First-principles data

Formula & Space group & Case & Theory & Result \\
\hline
In2SeS & R3m & sheet, 1 layer & PBE+D3(BJ) & cleavage energy 0.31 J/m2 \\
PrRu3Si2 & P6/mmm & - & DFT (PBE) & D_calc 8.28 g/cm^3; density of states at the Fermi level 1.01 per eV per atom \\
NaZr2N3 & C2/m & - & PBEsol, harmonic & lowest non-acoustic phonon frequency at Γ using the PBEsol functional (negative values denote imaginary modes) -119 cm^-1; ω_max(Γ) (PBEsol, no NAC) 630 cm^-1; PBEsol frequency of the softest cell-doubling mode (negative values denote imaginary modes) -21 cm^-1; most negative phonon frequency (PBEsol, 0 if no imaginary modes) -119 cm^-1; highest phonon frequency calculated with PBEsol 643 cm^-1 \\
tetragonal Ga2PSb & I-42d, tetragonal & constrained to the Ga2PAs lattice & DFT (PBEsol) & theoretical lowest direct band-gap energy E_dir 0.990 eV \\